First-principles data

With r2SCAN+U, we obtain for Mn3SiO8 (Immm) a shear modulus of 146 GPa and an elastic modulus of 369 GPa. Calculations on CBrN (#107) with HSE06+D3 yield a theoretical bandgap of 6.39 eV. Calculations on La$_3$PtIn$_{11}$ (#123) with DFT (r2SCAN) yield a shear modulus of 33.2 GPa, an elastic modulus of 84.4 GPa, a Poisson's ratio of 0.27, a crystallographic density D$_x$ of 8.01 g/cm^3, a bulk modulus under hydrostatic loading of 61.8 GPa and a universal anisotropic index of 0.01. With DFT (r2SCAN), we obtain for SrY2O4 (Pnma) a splitting of the top two valence bands of 0.00 eV. Calculations on NiC4N6 (P42/mnm) with DFT (r2SCAN) yield a fully spin-polarised energy range at the top of the valence band of 0.46 eV and an energy separation between the spin-up and spin-down conduction band minima of 2.30 eV. With r2SCAN+rVV10, we obtain for RbMnUSe$_3$ (#63) a centroid of the occupied U 5f PDOS (E$_F$ = 0) of -0.77 eV, a Se 4p orbital occupancy per atom of 4.7 and a centroid of the occupied Se 4p PDOS (E$_F$ = 0) of -3.57 eV. With DFT (r2SCAN), we obtain for TiVRh$_2$ (#38) a distance between the nearest titanium and vanadium atoms of 2.56 angstrom and a distance between the nearest titanium and rhodium atoms of 2.63 angstrom. Calculations on amorphous B58Si18Y18Zn6 oxide with DFT (r2SCAN) (remark: a learned potential made the glass) yield an ε(0) of 6.74. Calculations on Co$_{Ta}$ in Ta$_2$AlC MAX phase (#194) (substitution level 1/16) with optB86b-vdW yield a DOS within ~0.4 eV of E$_F$ of 0.393 states/eV per atom. With hybrid DFT (HSE06), we obtain for Ba$_9$Ca$_3$La$_4$Fe$_8$O$_{30}$ (#1) a largest sphere-integrated Fe moment magnitude of 3.90 μB and a largest sphere-integrated O moment magnitude of 0.21 μB. Calculations on In2 La1 Y1 Zn2 (P-3m1, No. 164) with DFT (r2SCAN) yield a principal component of the electric field gradient at the zinc site of 5.40 ×10²¹ V/m², a η of the EFG at Zn of 0.00, a Zn quadrupolar coupling constant C$_Q$ (absolute value) of 15.9 MHz, a frequency of the uppermost Zn NQR line of 4.78 MHz, a principal component of the electric field gradient at the indium site of 6.65 ×10²¹ V/m² and a η of the EFG at In of 0.00. Calculations on LiTlZnBr$_4$ (#11) with r2SCAN+rVV10 yield a principal component of the electric field gradient at the lithium site of -0.072 ×10²¹ V/m², a η of the EFG at Li of 0.39, a Li quadrupolar coupling constant C$_Q$ (absolute value) of 0.070 MHz, a frequency of the uppermost Li NQR line of 0.036 MHz, a principal component of the electric field gradient at the thallium site of -6.14 ×10²¹ V/m² and a η of the EFG at Tl of 0.05.